Ag₃GeBr₂F₆ in C2/m
functional: r²SCAN
convex hull distance ΔE_hull: 5 meV per atom
crystal binding energy relative to isolated atoms: 3.32 eV atom⁻¹
N(EF): 0.42 per eV per atom
bare Sommerfeld coefficient: 12.0 mJ/(mol K²)
density ρ: 5.53 g/cm^3

VGeSb in P4/nmm
functional: r²SCAN
convex hull distance ΔE_hull: 60 meV per atom
crystal binding energy relative to isolated atoms: 3.86 eV atom⁻¹
N(EF): 0.26 per eV per atom
bare Sommerfeld coefficient: 1.83 mJ/(mol K²)
density ρ: 7.86 g/cm^3
heat of formation with spin-orbit effects included: -0.163 eV atom⁻¹

Ba₂RhCu in P6₃/mmc
functional: r2SCAN+rVV10
convex hull distance ΔE_hull: 0.0 meV per atom
crystal binding energy relative to isolated atoms: 3.77 eV atom⁻¹
N(EF): 0.31 per eV per atom
bare Sommerfeld coefficient: 2.88 mJ/(mol K²)
density ρ: 5.32 g/cm^3

CaPd₅Ge₂ in Immm
functional: r²SCAN
convex hull distance ΔE_hull: 28 meV per atom
crystal binding energy relative to isolated atoms: 4.42 eV atom⁻¹
N(EF): 0.40 per eV per atom
bare Sommerfeld coefficient: 7.52 mJ/(mol K²)
density ρ: 8.61 g/cm^3

LaPdAuAl2 in P4/nmm
functional: r²SCAN
convex hull distance ΔE_hull: 0.0 meV per atom
crystal binding energy relative to isolated atoms: 4.61 eV atom⁻¹
N(EF): 0.55 per eV per atom
bare Sommerfeld coefficient: 6.50 mJ/(mol K²)
density ρ: 8.15 g/cm^3
heat of formation with spin-orbit effects included: -0.899 eV atom⁻¹

Zr₆C₅N in C2/m
functional: r²SCAN
convex hull distance ΔE_hull: 0.0 meV per atom
crystal binding energy relative to isolated atoms: 7.61 eV atom⁻¹
N(EF): 0.15 per eV per atom
bare Sommerfeld coefficient: 4.3 mJ/(mol K²)
density ρ: 6.66 g/cm^3

Ta₂Ru in I4/mmm, (001)-oriented surface, 4.8 Å film
functional: PBEsol+DMFT
Sommerfeld constant: 7.125 mJ/(mol K²)

Ti₄AuZnN₂ in P-6m2
functional: r²SCAN
convex hull distance ΔE_hull: 42 meV per atom
crystal binding energy relative to isolated atoms: 5.33 eV atom⁻¹
N(EF): 0.38 per eV per atom
bare Sommerfeld coefficient: 7.12 mJ/(mol K²)
density ρ: 7.59 g/cm^3
heat of formation with spin-orbit effects included: -1.188 eV atom⁻¹

TiNb₂Al in P4₂/mmc, on the lattice of TiNb2Sn
functional: PBEsol+DMFT
Sommerfeld constant: 16.380 mJ/(mol K²)

HgZnS₂ in P3m1
functional: PBEsol
S(298.15 K): 148.00 J/(mol K)

Ti₄In₃ in P6/mmm
functional: PBEsol+DMFT
Sommerfeld constant: 10.717 mJ/(mol K²)

Pt₂Bi₅ in C2/c
functional: r2SCAN+rVV10
convex hull distance ΔE_hull: 53 meV per atom
crystal binding energy relative to isolated atoms: 3.75 eV atom⁻¹
N(EF): 0.45 per eV per atom
bare Sommerfeld coefficient: 7.35 mJ/(mol K²)
density ρ: 12.62 g/cm^3
heat of formation with spin-orbit effects included: -0.120 eV atom⁻¹

Hf₂Nb₂VN₅ in P3m1
functional: PBEsol+DMFT
Sommerfeld constant: 10.76 mJ/(mol K²)

Ca₃Pd₂Ag in Cmmm
functional: r²SCAN
convex hull distance ΔE_hull: 23 meV per atom
crystal binding energy relative to isolated atoms: 3.43 eV atom⁻¹
N(EF): 0.28 per eV per atom
bare Sommerfeld coefficient: 3.96 mJ/(mol K²)
density ρ: 5.39 g/cm^3

La5Rh3 in I-4
functional: a learned potential, harmonic, on a structure that the potential relaxed and DFT didn't
upper-to-lower edge frequency ratio of the lowest phonon band gap (machine-learning potential, 1 if no gap): 1
MLIP zero-point energy E_ZPE: 16.4 meV per atom
S_vib (298 K, MLIP): 386.4 J/(mol K)

wurtzite GaP
functional: PET-OMAD-S (machine-learned potential)
S(298.15 K): 54.72 J/(mol K)
observed: GaP (cubic, F-43m): standard entropy = 52.3 J/(mol K) (298 K)

Ta₂HfVC₃ in Cm
functional: PBEsol+DMFT
Sommerfeld constant: 8.316 mJ/(mol K²)

CaCu5-type YFe₅ in P6/mmm
functional: r²SCAN
isochoric molar heat capacity at 50 K: 35.4 J/(mol K)
isochoric molar heat capacity at 100 K: 90.0 J/(mol K)
isochoric molar heat capacity at 200 K: 129.6 J/(mol K)
isochoric molar heat capacity at 298 K: 139.8 J/(mol K)
isochoric molar heat capacity at 600 K: 147.0 J/(mol K)
isochoric molar heat capacity at 1000 K: 148.8 J/(mol K)

IrInSb in F-43m
functional: r²SCAN
convex hull distance ΔE_hull: 84 meV per atom
crystal binding energy relative to isolated atoms: 4.30 eV atom⁻¹
N(EF): 0.44 per eV per atom
bare Sommerfeld coefficient: 3.09 mJ/(mol K²)
density ρ: 11.02 g/cm^3
heat of formation with spin-orbit effects included: -0.260 eV atom⁻¹

SrRh₂As₂ in P4/nmm
functional: r²SCAN
convex hull distance ΔE_hull: 48 meV per atom
crystal binding energy relative to isolated atoms: 4.53 eV atom⁻¹
N(EF): 0.51 per eV per atom
bare Sommerfeld coefficient: 6.00 mJ/(mol K²)
density ρ: 7.84 g/cm^3

LaNiGe₃ in I4mm
functional: PBEsol+DMFT
Sommerfeld constant: 2.810 mJ/(mol K²)

ErCrO₄ in I4₁22
functional: r2SCAN+U
isochoric molar heat capacity at 50 K: 18.6 J/(mol K)
isochoric molar heat capacity at 100 K: 52.2 J/(mol K)
isochoric molar heat capacity at 200 K: 92.4 J/(mol K)
isochoric molar heat capacity at 298 K: 112.2 J/(mol K)
isochoric molar heat capacity at 600 K: 136.8 J/(mol K)
isochoric molar heat capacity at 1000 K: 144.6 J/(mol K)

Mg2Rh6C in Fm-3m, (111) surface, 4.5 Å film
functional: PBEsol+DMFT
Sommerfeld constant: 36.648 mJ/(mol K²)

pyrite PdSe₂
functional: PBEsol
remark: doubtful: the result may have an error that comes from the set-up or the analysis
heat capacity at constant pressure (300 K): 72.45 J/(mol K)
S(298.15 K): 114.18 J/(mol K)